DFT results

| compound | symmetry | method | result |
|---|---|---|---|
| HoRu4B4 | I4_1/acd, no. 142 | r2SCAN | unscreened free-electron (Drude) plasma energy 2.19 eV; lowest unscreened intraband plasma energy over electric-field directions 1.82 eV; lowest plasmon energy 22.99 eV; total solar absorptance of an opaque surface 44 %; visible light transmission (VLT) through a 10 nm film 17 %; bandwidth of hyperbolic dispersion 0.00 eV |
| TiRh5Zn2 | I4/mmm | r2SCAN | unscreened free-electron (Drude) plasma energy 4.04 eV; lowest unscreened intraband plasma energy over electric-field directions 3.60 eV; lowest plasmon energy 21.52 eV; −ε1/ε2 at 633 nm 0.10; total solar absorptance of an opaque surface 33 %; visible light transmission (VLT) through a 10 nm film 10 % |
| FeCo2Ga4 | I4/mmm, no. 139 | r2SCAN | unscreened free-electron (Drude) plasma energy 2.93 eV; lowest unscreened intraband plasma energy over electric-field directions 2.81 eV; total solar absorptance of an opaque surface 44 %; visible light transmission (VLT) through a 10 nm film 29 %; avg. Im ε_inter for λ from 800 to 2500 nm 38 |
| NaLaCo4P4 | P4/mmm | r2SCAN | unscreened free-electron (Drude) plasma energy 3.90 eV; lowest unscreened intraband plasma energy over electric-field directions 3.43 eV; lowest plasmon energy 16.78 eV; total solar absorptance of an opaque surface 46 %; visible light transmission (VLT) through a 10 nm film 30 %; bandwidth of hyperbolic dispersion 0.00 eV |
| Co5Zn2AlB2 | P4/mbm, no. 127 | r2SCAN | unscreened free-electron (Drude) plasma energy 3.69 eV; lowest unscreened intraband plasma energy over electric-field directions 2.76 eV; lowest plasmon energy 17.15 eV; −ε1/ε2 at 633 nm 0.09; total solar absorptance of an opaque surface 45 %; visible light transmission (VLT) through a 10 nm film 33 % |
| Ba2Zn3AlGe4 | P-4m2, no. 115 | r2SCAN | unscreened free-electron (Drude) plasma energy 4.53 eV; lowest unscreened intraband plasma energy over electric-field directions 0.94 eV; lowest plasmon energy 12.45 eV; total solar absorptance of an opaque surface 44 %; visible light transmission (VLT) through a 10 nm film 20 %; bandwidth of hyperbolic dispersion 0.70 eV |
| Sr2MgAu3Sn4 | P-4m2, no. 115 | r2SCAN | unscreened free-electron (Drude) plasma energy 4.37 eV; lowest unscreened intraband plasma energy over electric-field directions 3.55 eV; lowest plasmon energy 12.11 eV; total solar absorptance of an opaque surface 43 %; visible light transmission (VLT) through a 10 nm film 29 %; bandwidth of hyperbolic dispersion 0.00 eV |
| CaLa2Se3 | Immm, no. 71 | r²SCAN+rVV10 | unscreened free-electron (Drude) plasma energy 4.16 eV; lowest unscreened intraband plasma energy over electric-field directions 3.23 eV; lowest plasmon energy 11.17 eV; total solar absorptance of an opaque surface 54 %; visible light transmission (VLT) through a 10 nm film 74 %; bandwidth of hyperbolic dispersion 0.00 eV |
| TiNiIrGa | I-4m2, no. 119 | r2SCAN | unscreened free-electron (Drude) plasma energy 1.96 eV; lowest unscreened intraband plasma energy over electric-field directions 1.60 eV; lowest plasmon energy 17.14 eV; total solar absorptance of an opaque surface 44 %; visible light transmission (VLT) through a 10 nm film 15 %; bandwidth of hyperbolic dispersion 0.00 eV |
| Bi2HgNpO8 | Cmmm, no. 65 | r2SCAN | unscreened free-electron (Drude) plasma energy 1.97 eV; lowest unscreened intraband plasma energy over electric-field directions 1.74 eV; lowest plasmon energy 10.24 eV; total solar absorptance of an opaque surface 76 %; visible light transmission (VLT) through a 10 nm film 73 %; bandwidth of hyperbolic dispersion 0.00 eV |
| PdCu5 | C2/m | r2SCAN | unscreened free-electron (Drude) plasma energy 7.32 eV; lowest unscreened intraband plasma energy over electric-field directions 7.02 eV; −ε1/ε2 at 633 nm 0.82; total solar absorptance of an opaque surface 27 %; visible light transmission (VLT) through a 10 nm film 32 %; bandwidth of hyperbolic dispersion 0.00 eV |
| V2InC | P6_3/mmc, no. 194 | r2SCAN | unscreened free-electron (Drude) plasma energy 3.66 eV; lowest unscreened intraband plasma energy over electric-field directions 3.13 eV; lowest plasmon energy 12.89 eV; total solar absorptance of an opaque surface 48 %; visible light transmission (VLT) through a 10 nm film 19 %; bandwidth of hyperbolic dispersion 0.00 eV |